compound & symmetry & system & theory & remark & magnetic moment [μB/atom] \\
\hline
tetragonal Pd₂AgGa & P4/mmm, No. 123 & - & r2SCAN & - & 0.00 \\
trigonal CoTi₂Te₅ & P3̄m1, No. 164 & - & r2SCAN+rVV10 & - & 0.00 \\
cubic CoPdZn₂ & Fm3̄m, No. 225 & - & PBEsol & the magnetic order is undecided & 0.03 \\
trigonal Ba₂FeNbO₆ & P3̄m1, No. 164 & - & r2SCAN+U & - & 0.17 \\
GdAgGe & P-62m & - & r2SCAN & - & 0.00 \\
tetragonal UPt₂In & I4/mmm, No. 139 & +3% biaxial strain in the (001) plane, other dimensions held & HSE06 & - & 0.00 \\
CuMnCrO4 & P4122 & - & r2SCAN+U & - & 0.86 \\
Sc2PtB3C3Bi & R3 & - & r2SCAN & - & 0.00 \\
PaPu2O8 & P1 & - & r2SCAN & - & 0.45 \\
monoclinic V₂FeRuAs₂ & Pm, No. 6 & - & r2SCAN & - & 0.00 \\
Ruddlesden–Popper Sr₄Ru₃O₁₀ & Cmce, No. 64 & - & r2SCAN & - & 0.35 \\
HgFeCl2 & C2/m & - & r2SCAN+U+rVV10 & - & 0.00 \\
TlCrF4 & C2/c & - & r2SCAN+U & - & 0.00 \\
CoAlGe & P4/nmm & (100) surface, 11.7 Å film & PBEsol & - & 0.00 \\
V2W4O17 & P-1 & - & r2SCAN & - & 0.00 \\
trigonal Ba₅Ag₆C₃₂ & P3̄1m, No. 162 & - & r2SCAN+rVV10 & - & 0.00 \\